First-principles data

We ran r2SCAN on orthorhombic GaInMg2Sr (Fmm2) and found that its unit-cell volume is 520.5 Å³ and its number of atoms in the cell is 20.
When monoclinic MnNa2NiO4 (P2/m) is calculated with r2SCAN+U, the unit-cell volume (8 atoms) is 80.40 Å³.
We ran HSE06 on cubic CoIrMnSn (F-43m) and found that its unit-cell volume is 241.0 Å³ and its number of formula units Z is 4.
We ran PBEsol on tetragonal AuCu2 (I41/amd) and found that its unit-cell volume is 319.5 Å³, its number of formula units Z is 8 and its volume per atom is 13.31 Å³.